Hole-type charge carriers in Cu2 Hf1 S2 Se1 (C2/m, #12) was studied in r2SCAN with spin–orbit coupling (remark: The undoped crystal's own electrons and holes change the coefficient by 10 μV/K or more up to 10¹⁹ per cm³ at 900 K, and the second set's often at heavier doping and lower temperature too. Those values hang on the gap, and on giving electrons and holes the same relaxation time. r2SCAN usually makes a gap too narrow), where its peak τ-scaled power factor σS²/τ at room temperature equals 10 ×10¹⁰ W/(m K² s), its peak τ-scaled power factor σS²/τ at 600 K equals 27 ×10¹⁰ W/(m K² s) and its peak τ-scaled power factor σS²/τ at 900 K equals 41 ×10¹⁰ W/(m K² s).
Within r2SCAN with spin–orbit coupling, electrons in the conduction band of Ag4 Se4 Zr1 (I-42m, #121) is found to have a peak τ-scaled power factor σS²/τ at room temperature of 2.4 ×10¹⁰ W/(m K² s), a peak τ-scaled power factor σS²/τ at 600 K of 6.5 ×10¹⁰ W/(m K² s) and a peak τ-scaled power factor σS²/τ at 900 K of 12 ×10¹⁰ W/(m K² s).
Within r2SCAN with spin–orbit coupling, electrons in tetragonal Ruddlesden-Popper Sr3Hf2O7 (I4/mmm) is found to have a highest power factor normalised by the relaxation time at 900 K with a Seebeck coefficient of magnitude no less than 100 microvolts per K of 24 ×10¹⁰ W/(m K² s).
Within HSE06 with spin–orbit coupling, hole-type charge carriers in Al1 Ga1 Mg1 Se3 Te1 (P1, #1) is found to have a peak τ-scaled power factor σS²/τ at room temperature of 16 ×10¹⁰ W/(m K² s), a peak τ-scaled power factor σS²/τ at 600 K of 32 ×10¹⁰ W/(m K² s) and a peak τ-scaled power factor σS²/τ at 900 K of 38 ×10¹⁰ W/(m K² s).
Electrons in the conduction band of Ag1 Mg1 Sb1 (F-43m, #216) was studied in r2SCAN with spin–orbit coupling (remark: The undoped crystal's own electrons and holes change the coefficient by 10 μV/K or more up to 10²¹ per cm³ at 300 K, up to 10²¹ at 600 K and up to 10²¹ at 900 K, and the second set's often at heavier doping and lower temperature too. Those values hang on the overlap, and on giving electrons and holes the same relaxation time. r2SCAN can close a real gap. HSE06 gives these bands no gap), where its peak τ-scaled power factor σS²/τ at room temperature equals 0.79 ×10¹⁰ W/(m K² s), its peak τ-scaled power factor σS²/τ at 600 K equals 3.1 ×10¹⁰ W/(m K² s) and its peak τ-scaled power factor σS²/τ at 900 K equals 6.8 ×10¹⁰ W/(m K² s).
Within r2SCAN with spin–orbit coupling, electrons in the conduction band of Ga2 Ge1 S1 (I-42d, #122) is found to have a peak τ-scaled power factor σS²/τ at room temperature of 10 ×10¹⁰ W/(m K² s), a peak τ-scaled power factor σS²/τ at 600 K of 37 ×10¹⁰ W/(m K² s) and a peak τ-scaled power factor σS²/τ at 900 K of 73 ×10¹⁰ W/(m K² s).
Hole-type charge carriers in Al1 Ga3 N4 (Pm, #6) was studied in r2SCAN with spin–orbit coupling, where its peak τ-scaled power factor σS²/τ at room temperature equals 14 ×10¹⁰ W/(m K² s), its peak τ-scaled power factor σS²/τ at 600 K equals 39 ×10¹⁰ W/(m K² s) and its peak τ-scaled power factor σS²/τ at 900 K equals 65 ×10¹⁰ W/(m K² s).
Within r2SCAN with spin–orbit coupling, hole-type charge carriers in As1 Cd1 P1 Sn1 (I212121, #24) (remark: The undoped crystal's own electrons and holes change the coefficient by 10 μV/K or more up to 10¹⁸ per cm³ at 600 K and up to 10¹⁹ at 900 K, and the second set's often at heavier doping and lower temperature too. Those values, of which some even have their sign reversed, hang on the gap, and on giving electrons and holes the same relaxation time. r2SCAN usually makes a gap too narrow. HSE06 gives these bands a gap of 0.75 eV) is found to have a highest power factor normalised by the relaxation time at room temperature with a Seebeck coefficient of magnitude no less than 100 microvolts per K of 8.0 ×10¹⁰ W/(m K² s) and a highest power factor normalised by the relaxation time at 600 K with a Seebeck coefficient of magnitude no less than 100 microvolts per K of 34 ×10¹⁰ W/(m K² s).
Within HSE06 with spin–orbit coupling, holes in BaTe (Pm-3m) is found to have a highest power factor normalised by the relaxation time at room temperature with a Seebeck coefficient of magnitude no less than 100 microvolts per K of 13 ×10¹⁰ W/(m K² s).
Within r2SCAN with spin–orbit coupling, electrons in the conduction band of B4 Ho1 (P4/mbm, #127) (remark: The undoped crystal's own electrons and holes change the coefficient by 10 μV/K or more up to 10²¹ per cm³ at 300 K, up to 10²¹ at 600 K and up to 10²¹ at 900 K, and the second set's often at heavier doping and lower temperature too. Those values, of which some even have their sign reversed, hang on the overlap, and on giving electrons and holes the same relaxation time. r2SCAN can close a real gap) is found to have a peak τ-scaled power factor σS²/τ at room temperature of 0.17 ×10¹⁰ W/(m K² s), a peak τ-scaled power factor σS²/τ at 600 K of 0.84 ×10¹⁰ W/(m K² s) and a peak τ-scaled power factor σS²/τ at 900 K of 1.6 ×10¹⁰ W/(m K² s).
Within r2SCAN with spin–orbit coupling, electrons in the conduction band of Mg2 S1 Se1 (P-4m2, #115) is found to have a highest power factor normalised by the relaxation time at room temperature with a Seebeck coefficient of magnitude no less than 100 microvolts per K of 2.1 ×10¹⁰ W/(m K² s), a highest power factor normalised by the relaxation time at 600 K with a Seebeck coefficient of magnitude no less than 100 microvolts per K of 6.7 ×10¹⁰ W/(m K² s) and a highest power factor normalised by the relaxation time at 900 K with a Seebeck coefficient of magnitude no less than 100 microvolts per K of 19 ×10¹⁰ W/(m K² s).
Electrons in Pb2O(OH)I (C2/m) was studied in HSE06 with spin–orbit coupling, where its highest power factor normalised by the relaxation time at room temperature with a Seebeck coefficient of magnitude no less than 100 microvolts per K equals 5.1 ×10¹⁰ W/(m K² s).
Electrons in the conduction band of O4 Sc1 V1 (Cmcm, #63) was studied in HSE06 with spin–orbit coupling, where its peak τ-scaled power factor σS²/τ at room temperature equals 5.8 ×10¹⁰ W/(m K² s), its peak τ-scaled power factor σS²/τ at 600 K equals 18 ×10¹⁰ W/(m K² s) and its peak τ-scaled power factor σS²/τ at 900 K equals 28 ×10¹⁰ W/(m K² s).
Within HSE06 with spin–orbit coupling, electrons in the conduction band of Be1 Cd3 Te4 (P-43m, #215) is found to have a peak τ-scaled power factor σS²/τ at room temperature of 1.4 ×10¹⁰ W/(m K² s), a peak τ-scaled power factor σS²/τ at 600 K of 4.3 ×10¹⁰ W/(m K² s) and a peak τ-scaled power factor σS²/τ at 900 K of 13 ×10¹⁰ W/(m K² s).
Electrons in the conduction band of In1 P3 Sr3 (Pnma, #62) was studied in HSE06 with spin–orbit coupling, where its highest power factor normalised by the relaxation time at room temperature with a Seebeck coefficient of magnitude no less than 100 microvolts per K equals 6.2 ×10¹⁰ W/(m K² s).
Holes in RbAuI3 (C2/m) was studied in r2SCAN with spin–orbit coupling (remark: The undoped crystal's own electrons and holes change the coefficient by 10 μV/K or more up to 10¹⁹ per cm³ at 600 K and up to 10²⁰ at 900 K, and the second set's often at heavier doping and lower temperature too. Those values, of which some even have their sign reversed, hang on the gap, and on giving electrons and holes the same relaxation time. r2SCAN usually makes a gap too narrow. HSE06 gives these bands a gap of 0.79 eV), where its peak τ-scaled power factor σS²/τ at room temperature equals 12 ×10¹⁰ W/(m K² s), its peak τ-scaled power factor σS²/τ at 600 K equals 21 ×10¹⁰ W/(m K² s) and its peak τ-scaled power factor σS²/τ at 900 K equals 23 ×10¹⁰ W/(m K² s).
Electrons in InSbSe (Pm) was studied in r2SCAN with spin–orbit coupling, where its highest power factor normalised by the relaxation time at room temperature with a Seebeck coefficient of magnitude no less than 100 microvolts per K equals 2.7 ×10¹⁰ W/(m K² s) and its highest power factor normalised by the relaxation time at 600 K with a Seebeck coefficient of magnitude no less than 100 microvolts per K equals 25 ×10¹⁰ W/(m K² s).
Hole-type charge carriers in As1 Ca1 Sb1 Sr1 Zn1 (Cmc21, #36) was studied in HSE06 with spin–orbit coupling, where its highest power factor normalised by the relaxation time at room temperature with a Seebeck coefficient of magnitude no less than 100 microvolts per K equals 2.6 ×10¹⁰ W/(m K² s).
Electrons in the conduction band of Li14 N6 O3 P2 (P-3, #147) was studied in r2SCAN with spin–orbit coupling, where its peak τ-scaled power factor σS²/τ at room temperature equals 13 ×10¹⁰ W/(m K² s), its peak τ-scaled power factor σS²/τ at 600 K equals 36 ×10¹⁰ W/(m K² s) and its peak τ-scaled power factor σS²/τ at 900 K equals 53 ×10¹⁰ W/(m K² s).
Electrons in Bi2GeTe4 (R-3m) was studied in HSE06 with spin–orbit coupling, where its peak τ-scaled power factor σS²/τ at room temperature equals 2.6 ×10¹⁰ W/(m K² s), its peak τ-scaled power factor σS²/τ at 600 K equals 10 ×10¹⁰ W/(m K² s) and its peak τ-scaled power factor σS²/τ at 900 K equals 30 ×10¹⁰ W/(m K² s).
Within r2SCAN with spin–orbit coupling, electrons in the conduction band of F6 Sn2 Zn1 (P21/c, #14) is found to have a peak τ-scaled power factor σS²/τ at room temperature of 9.8 ×10¹⁰ W/(m K² s), a peak τ-scaled power factor σS²/τ at 600 K of 25 ×10¹⁰ W/(m K² s) and a peak τ-scaled power factor σS²/τ at 900 K of 35 ×10¹⁰ W/(m K² s).
Within HSE06 with spin–orbit coupling, holes in cubic perovskite RbPbF3 (Pm-3m) is found to have a peak τ-scaled power factor σS²/τ at room temperature of 2.3 ×10¹⁰ W/(m K² s), a peak τ-scaled power factor σS²/τ at 600 K of 6.4 ×10¹⁰ W/(m K² s) and a peak τ-scaled power factor σS²/τ at 900 K of 12 ×10¹⁰ W/(m K² s).
Within HSE06 with spin–orbit coupling, hole-type charge carriers in Ga2 Ge1 Se1 (I-42d, #122) is found to have a peak τ-scaled power factor σS²/τ at room temperature of 15 ×10¹⁰ W/(m K² s), a peak τ-scaled power factor σS²/τ at 600 K of 44 ×10¹⁰ W/(m K² s) and a peak τ-scaled power factor σS²/τ at 900 K of 74 ×10¹⁰ W/(m K² s).
Within r2SCAN+U with spin–orbit coupling, holes in La4NiO8 (Cmmm) (remark: The undoped crystal's own electrons and holes change the coefficient by 10 μV/K or more up to 10¹⁹ per cm³ at 900 K, and the second set's often at heavier doping and lower temperature too. Those values hang on the gap, and on giving electrons and holes the same relaxation time. HSE06 gives these bands a gap of 2.18 eV) is found to have a peak τ-scaled power factor σS²/τ at room temperature of 13 ×10¹⁰ W/(m K² s), a peak τ-scaled power factor σS²/τ at 600 K of 17 ×10¹⁰ W/(m K² s) and a peak τ-scaled power factor σS²/τ at 900 K of 20 ×10¹⁰ W/(m K² s).